Simulation summary

K$_{2}$CdAu$_{4}$S$_{4}$ (#72) (at 300 K) was studied in DFT (r2SCAN), where its lattice thermal conductivity equals 0.45 W/(m K), its isotopically pure lattice thermal conductivity equals 0.45 W/(m K), its lattice thermal conductivity in 100 nm grains equals 0.39 W/(m K), its lattice thermal diffusivity equals 0.29 mm²/s, its isochoric heat capacity equals 1.55 MJ/(m³ K) and its heat capacity weighted anharmonic linewidth percent of frequency equals 4.7.

Er$_{2}$Ru$_{2}$O$_{7}$ (#227) (at 600 K) was studied in DFT (r2SCAN), where its lattice thermal conductivity equals 2.2 W/(m K), its isotopically pure lattice thermal conductivity equals 2.2 W/(m K), its lattice thermal conductivity in 100 nm grains equals 1.8 W/(m K), its lattice thermal diffusivity equals 0.67 mm²/s, its isochoric heat capacity equals 3.31 MJ/(m³ K) and its heat capacity weighted anharmonic linewidth percent of frequency equals 6.7.

MoSeS (#164) (at 300 K) was studied in r²SCAN+rVV10, where its lattice thermal conductivity equals 44 W/(m K), its isotopically pure lattice thermal conductivity equals 50 W/(m K), its lattice thermal conductivity in 100 nm grains equals 19 W/(m K), its lattice thermal diffusivity equals 24 mm²/s, its isochoric heat capacity equals 1.86 MJ/(m³ K) and its heat capacity weighted anharmonic linewidth percent of frequency equals 0.26.

Within DFT (r2SCAN), K$_{2}$Ta$_{4}$O$_{11}$ (#167) (at 300 K) is found to have a lattice thermal conductivity (a) of 1.5 W/(m K), a lattice thermal conductivity (b) of 1.5 W/(m K) and a lattice thermal conductivity (c) of 2.7 W/(m K).

Sr2VO4Cl (Pbcm) (at 300 K) was studied in DFT (r2SCAN), where its lattice thermal conductivity equals 2.1 W/(m K), its isotopically pure lattice thermal conductivity equals 2.1 W/(m K), its lattice thermal conductivity in 100 nm grains equals 1.8 W/(m K), its lattice thermal diffusivity equals 1.1 mm²/s, its isochoric heat capacity equals 1.88 MJ/(m³ K) and its heat capacity weighted anharmonic linewidth percent of frequency equals 2.6.

Sr$_{4}$N$_{2}$HBr (#166) (at 300 K) was studied in DFT (r2SCAN), where its lattice thermal conductivity equals 4.1 W/(m K), its isotopically pure lattice thermal conductivity equals 4.1 W/(m K), its lattice thermal conductivity in 100 nm grains equals 3.1 W/(m K), its lattice thermal diffusivity equals 2.5 mm²/s, its isochoric heat capacity equals 1.64 MJ/(m³ K) and its heat capacity weighted anharmonic linewidth percent of frequency equals 3.4.

TlCrP$_{2}$O$_{7}$ (#14) (at 600 K) was studied in r²SCAN+U, where its lattice thermal conductivity equals 1.1 W/(m K), its isotopically pure lattice thermal conductivity equals 1.1 W/(m K), its lattice thermal conductivity in 100 nm grains equals 1.1 W/(m K), its lattice thermal diffusivity equals 0.41 mm²/s, its isochoric heat capacity equals 2.68 MJ/(m³ K) and its heat capacity weighted anharmonic linewidth percent of frequency equals 6.2.

Within DFT (r2SCAN), 21H-SiC (at 600 K) is found to have a lattice thermal conductivity of 150 W/(m K), an isotopically pure lattice thermal conductivity of 150 W/(m K), a lattice thermal conductivity in 100 nm grains of 61 W/(m K), a lattice thermal diffusivity of 44 mm²/s, an isochoric heat capacity of 3.33 MJ/(m³ K) and a heat capacity weighted anharmonic linewidth percent of frequency of 0.38.

AgAuSe$_{4}$ (#13) (at 300 K) was studied in DFT (r2SCAN), where its lattice thermal conductivity equals 1.4 W/(m K), its isotopically pure lattice thermal conductivity equals 1.4 W/(m K), its lattice thermal conductivity in 100 nm grains equals 0.97 W/(m K), its lattice thermal diffusivity equals 0.85 mm²/s, its isochoric heat capacity equals 1.66 MJ/(m³ K) and its heat capacity weighted anharmonic linewidth percent of frequency equals 3.1.

Within DFT (r2SCAN), Na$_{5}$Y$_{4}$Si$_{4}$O$_{16}$F (#82) (at 300 K) is found to have a lattice thermal conductivity (a) of 1.6 W/(m K), a lattice thermal conductivity (b) of 1.6 W/(m K) and a lattice thermal conductivity (c) of 1.9 W/(m K).

Within DFT (r2SCAN), CaYRh$_{2}$Zn (#44) (at 600 K) (remark: metallic, and in good metals electrons carry most of the heat; the lattice part leaves out scattering by electrons, so may be too high) is found to have a lattice thermal conductivity (a) of 1.9 W/(m K), a lattice thermal conductivity (b) of 1.5 W/(m K) and a lattice thermal conductivity (c) of 1.5 W/(m K).

skutterudite Sn$_{3}$Ir$_{2}$Se$_{3}$ (#148) (at 600 K) was studied in DFT (r2SCAN), where its lattice thermal conductivity equals 3.7 W/(m K), its isotopically pure lattice thermal conductivity equals 3.8 W/(m K), its lattice thermal conductivity in 100 nm grains equals 2.1 W/(m K), its lattice thermal diffusivity equals 2.1 mm²/s, its isochoric heat capacity equals 1.78 MJ/(m³ K) and its heat capacity weighted anharmonic linewidth percent of frequency equals 1.1.

GaAlCr2O6 (R3) (at 600 K) was studied in r²SCAN+U, where its lattice thermal conductivity (a) equals 8.0 W/(m K), its lattice thermal conductivity (b) equals 8.0 W/(m K) and its lattice thermal conductivity (c) equals 8.5 W/(m K).

Within DFT (r2SCAN), Ba4PtTi2O10 (Cmce) (at 600 K) is found to have a lattice thermal conductivity of 1.3 W/(m K), an isotopically pure lattice thermal conductivity of 1.3 W/(m K), a lattice thermal conductivity in 100 nm grains of 1.2 W/(m K), a lattice thermal diffusivity of 0.48 mm²/s, an isochoric heat capacity of 2.61 MJ/(m³ K) and a heat capacity weighted anharmonic linewidth percent of frequency of 6.4.

Within DFT (r2SCAN), KSnPS$_{4}$ (#14) (at 300 K) is found to have a lattice thermal conductivity (a) of 0.42 W/(m K), a lattice thermal conductivity (b) of 0.48 W/(m K) and a lattice thermal conductivity (c) of 0.33 W/(m K).

Within DFT (r2SCAN), LuY$_{7}$O$_{12}$ (#24) (at 300 K) is found to have a lattice thermal conductivity of 10 W/(m K), an isotopically pure lattice thermal conductivity of 10 W/(m K), a lattice thermal conductivity in 100 nm grains of 4.9 W/(m K), a lattice thermal diffusivity of 4.6 mm²/s, an isochoric heat capacity of 2.26 MJ/(m³ K) and a heat capacity weighted anharmonic linewidth percent of frequency of 1.3.

Sr5Bi2Te2S6 (P-3m1) (at 300 K) was studied in r²SCAN+rVV10, where its lattice thermal conductivity (a) equals 3.4 W/(m K), its lattice thermal conductivity (b) equals 3.4 W/(m K) and its lattice thermal conductivity (c) equals 0.81 W/(m K).

Within r²SCAN+rVV10, PrOI (#129) (at 300 K) is found to have a lattice thermal conductivity (a) of 9.2 W/(m K), a lattice thermal conductivity (b) of 9.2 W/(m K) and a lattice thermal conductivity (c) of 1.1 W/(m K).

Sr$_{2}$MgBiSb (#36) (at 600 K) was studied in r²SCAN+rVV10, where its lattice thermal conductivity equals 0.92 W/(m K), its isotopically pure lattice thermal conductivity equals 0.92 W/(m K), its lattice thermal conductivity in 100 nm grains equals 0.74 W/(m K), its lattice thermal diffusivity equals 0.77 mm²/s, its isochoric heat capacity equals 1.19 MJ/(m³ K) and its heat capacity weighted anharmonic linewidth percent of frequency equals 3.7.

ScAsO$_{3}$ (#15) (at 300 K) was studied in DFT (r2SCAN), where its lattice thermal conductivity (a) equals 6.2 W/(m K), its lattice thermal conductivity (b) equals 3.8 W/(m K) and its lattice thermal conductivity (c) equals 6.6 W/(m K).

Within DFT (r2SCAN), NiAs-type MnSe (#194) (at 300 K) is found to have a lattice thermal conductivity (a) of 2.5 W/(m K), a lattice thermal conductivity (b) of 2.5 W/(m K) and a lattice thermal conductivity (c) of 3.2 W/(m K).

SrCaZnBi$_{2}$ (#36) (at 600 K) was studied in r²SCAN+rVV10, where its lattice thermal conductivity (a) equals 0.94 W/(m K), its lattice thermal conductivity (b) equals 0.62 W/(m K) and its lattice thermal conductivity (c) equals 0.53 W/(m K).

Within r²SCAN+rVV10, Ho(OH)2Cl (P21/m) (at 300 K) is found to have a lattice thermal conductivity of 5.3 W/(m K), an isotopically pure lattice thermal conductivity of 5.4 W/(m K), a lattice thermal conductivity in 100 nm grains of 3.8 W/(m K), a lattice thermal diffusivity of 2.2 mm²/s and an isochoric heat capacity of 2.40 MJ/(m³ K).

CoMnO3 (R-3) (at 600 K) was studied in r²SCAN+U, where its lattice thermal conductivity (a) equals 8.8 W/(m K), its lattice thermal conductivity (b) equals 8.8 W/(m K) and its lattice thermal conductivity (c) equals 6.6 W/(m K).